Simulation summary

WMo2AlN4 in P3m1 by DFT (PBEsol) => volume of the unit cell (Z = 1) 90.26 Å³
Er₁₅Ga₂Si₁₄ (erbium gallium silicide) in Immm, No. 71 by r²SCAN+rVV10 => volume of the unit cell 1278 Å³, number of atoms in the cell 62
TaLaN₂O in Pmc2₁, No. 26 by r2SCAN meta-GGA => volume of the unit cell (10 atoms) 133.4 Å³
rock-salt silver bromide in Fm3̄m, No. 225 by PET-OMATPES (a learned potential that was trained on r²SCAN), at its own relaxed structure and not DFT's => volume of the unit cell (8 atoms) 193.8 Å³, volume per atom 24.22 Å³
TlPbCeCl₆ (thallium lead cerium chloride) in P3̄1c, No. 163 by r²SCAN+U => volume of the unit cell 633.8 Å³, number of atoms in the cell 18
Zn₅MgSTe₅ in Pm, No. 6 by DFT (PBEsol) => volume of the unit cell (12 atoms) 325.1 Å³, volume per atom 27.09 Å³
Ge₅C₂F₂ in P1, No. 1 by r²SCAN+rVV10 => volume of the unit cell 1135 Å³, number of formula units Z 7, volume per atom 18.01 Å³
L10 GaMn in P4/mmm, No. 123 by DFT (PBEsol) => volume of the unit cell (2 atoms) 25.84 Å³, volume per atom 12.92 Å³
Li₂Ba₂STeF₂ in P4mm, No. 99 by r²SCAN+rVV10 => volume of the unit cell (8 atoms) 175.5 Å³
GaCdSbS in R3m, No. 160 by SevenNet-l3i5+D3(BJ) (machine-learned potential) => volume of the unit cell (hexagonal axes, 12 atoms) 321.1 Å³, volume per atom 26.76 Å³
WC-type tantalum nitride by DFT-LDA => volume of the unit cell 20.81 Å³, number of atoms in the cell 2, volume per atom 10.40 Å³
ZrTi2Al5 in I4/mmm by r2SCAN meta-GGA => volume of the unit cell 265.8 Å³, number of formula units Z 2
Hg₂Mn₂OF₆ in Fd3̄m, No. 227 by PBE+U => volume of the unit cell 1280 Å³, number of formula units Z 8
In₂SeS in Pmn2₁, No. 31 by PBEsol+D3 => volume of the unit cell 192.0 Å³, number of atoms in the cell 8, volume per atom 24.00 Å³
Cu₂GeSeTe₂ in Cmc2₁, No. 36 by r2SCAN meta-GGA => volume of the unit cell 600.7 Å³, number of formula units Z 4, volume per atom 25.03 Å³
CeCu2Si2 in I4/mmm by r²SCAN+rVV10 => volume of the unit cell (10 atoms) 162.2 Å³